Computed values

Calculations on hexagonal TaNbGaC [P-6m2] with r2SCAN yield a 5d orbital population per Ta atom (occupied states) of 3.9, an occupied Ta 5d band centre relative to E_F of -3.63 eV, a 4d orbital population per Nb atom (occupied states) of 4.1, an occupied Nb 4d band centre relative to E_F of -3.35 eV, a 4s orbital population per Ga atom (occupied states) of 1.1 and an occupied Ga 4s band centre relative to E_F of -6.71 eV.
With r²SCAN+U shifted to the HSE06 gap, we obtain for orthorhombic V2O3F [Amm2] a calculated offset of the absorption onset above the band gap of 0.10 eV, a direct absorption edge (α = 10 μm⁻¹) of 2.24 eV, a 589 nm absorption coefficient due to k-conserving transitions of 0.43 per μm and an ideal solar conversion efficiency of a 0.5 micron thick PV cell without phonon-assisted absorption of 19.3 %.
Calculations on Zn3Sb2(NH3)12S8·2NH3 [P-1] with r²SCAN+rVV10 yield a C24 of 0.4 GPa, a C25 of 0.6 GPa, a C26 of -3.9 GPa, a C34 of 0.8 GPa, a C35 of 3.6 GPa and a C36 of -1.8 GPa.
Calculations on KAsP2O7 [P-1] with HSE06 yield a calculated direct band gap of 6.29 eV and a calculated band gap including spin-orbit coupling of 6.17 eV.